Calculated properties

Task: estimate the r²SCAN result for U2Ni3Al (P6_3/mmc, No. 194) (remark: doubtful).
Answer: cell volume V (Z = 2) 181.5 Å³

Q: What does MACE-MPA-0 (machine-learned potential) give for MnNi5Fe2 (I4/mmm, No. 139)?
A: The cell volume V (Z = 2) is 183.8 Å³.

Task: estimate the WC result for HfZr (P-6m2, No. 187).
Answer: cell volume V 44.31 Å³, number of formula units Z 1 and volume per atom 22.15 Å³

Task: estimate the r2SCAN+rVV10 result for Ruddlesden-Popper Ba2ZrS4.
Answer: cell volume V (14 atoms) 387.7 Å³

Task: estimate the GGA-PBEsol result for Th2O2S (P-3m1).
Answer: cell volume V 353.2 Å³, number of atoms in the cell 20 and volume per atom 17.66 Å³

Q: What does GGA-PBEsol give for HfTaV2Ge2 (Cmcm)?
A: The cell volume V is 373.6 Å³ and the number of atoms in the cell is 24.

Task: estimate the r2SCAN+rVV10 result for Na2LiSbCl6 (R3, No. 146).
Answer: cell volume V (hexagonal axes) 721.2 Å³ and number of atoms in the cell 30

Q: What does GGA-PBEsol give for Na2MoF6 (P-31m, No. 162)?
A: The cell volume V (9 atoms) is 122.3 Å³.

Task: estimate the PET-MAD-S 1.6 (machine-learned potential) result for NbMoSi3C5 (Cm, No. 8).
Answer: cell volume V 232.1 Å³ and number of atoms in the cell 20

Q: What does PET-MAD-S 1.6 (machine-learned potential) give for La2GaAl2Si3 (Pm, No. 6)?
A: The cell volume V (Z = 1) is 164.8 Å³ and the volume per atom is 20.60 Å³.

Q: What does r²SCAN give for Tb4MgNi (F-43m, No. 216)?
A: The cell volume V (96 atoms) is 2524 Å³ and the volume per atom is 26.29 Å³.

Q: What does r²SCAN give for KBaFeRu3As4 (Pmm2, No. 25)?
A: The cell volume V (Z = 1) is 213.9 Å³.

Q: What does LDA give for Ge3S2Te4 (P3m1, No. 156)?
A: The cell volume V is 213.5 Å³ and the number of atoms in the cell is 9.

Task: estimate the SCAN0 result for zinc aluminum telluride (ZnAl2Te4) (P-42m, No. 111).
Answer: cell volume V (7 atoms) 211.6 Å³ and volume per atom 30.23 Å³

Task: estimate the LDA result for In5AlSb6 (Pm, No. 6).
Answer: cell volume V (12 atoms) 394.6 Å³ and volume per atom 32.88 Å³

Task: estimate the r²SCAN result for Mg2BeHgZn2Te6 (C2, No. 5).
Answer: cell volume V 723.7 Å³ and number of formula units Z 2

Q: What does BEEF-vdW give for LaPb (Pm-3m, No. 221)?
A: The cell volume V is 66.84 Å³, the number of atoms in the cell is 2 and the volume per atom is 33.42 Å³.

Q: What does r²SCAN give for Zr5Pt3 (P63/mcm)?
A: The cell volume V is 318.6 Å³, the number of formula units Z is 2 and the volume per atom is 19.91 Å³.

Task: estimate the r²SCAN result for WGeSiO6 (P2).
Answer: cell volume V (9 atoms) 143.3 Å³ and volume per atom 15.92 Å³

Q: What does r²SCAN give for Cs2MoOF5 (I4mm, No. 107) (remark: doubtful: two programs disagree under PBEsol)?
A: The cell volume V (Z = 2) is 380.5 Å³ and the volume per atom is 21.14 Å³.

Task: estimate the r2SCAN-L result for CaAg5 (F-43m).
Answer: cell volume V 487.3 Å³, number of atoms in the cell 24 and volume per atom 20.30 Å³

Q: What does GGA-PBE give for delta-HAlO2 (Pnnm, No. 58)?
A: The cell volume V (8 atoms) is 57.01 Å³.

Task: estimate the r²SCAN result for Tm2RuAl (P4/mmm, No. 123).
Answer: cell volume V 81.96 Å³, number of atoms in the cell 4 and volume per atom 20.49 Å³

Q: What does MACE-MPA-0 (machine-learned potential) give for Ca3Sr (Pm-3m)?
A: The cell volume V is 181.8 Å³, the number of atoms in the cell is 4 and the volume per atom is 45.44 Å³.